First-principles data

r2SCAN+D4 gives monoclinic Ga₂(SO₄)(TeO₃)(OH)₂ (P2₁/m) a unit-cell volume (Z = 2) of 338.4 Å³. PBE predicts that Sn3N4 (I-43d) has a unit-cell volume of 428.2 Å³, a number of formula units Z of 4 and a volume per atom of 15.29 Å³. PBEsol predicts that orthorhombic KNaPdS₂ (Cmc2₁) has a unit-cell volume of 437.8 Å³, a number of formula units Z of 4 and a volume per atom of 21.89 Å³. SevenNet-0 (machine-learned potential) gives alpha-PbF₂ a unit-cell volume (12 atoms) of 201.3 Å³.